Computed values

Formula, Symmetry, Functional, "Mean atomic volume at T = 300 K (r²SCAN, lattice vibrations included) [Å^3/atom]"
keithconnite (Pd₂₀Te₇), -, "r2SCAN, at 300 K with vibrations", 17.43
Mn₅Ga₂Al, #139, "r2SCAN, at 300 K with vibrations", 14.36
Na₇Sr₈Mg₉, #166, "r2SCAN, at 300 K with vibrations", 36.72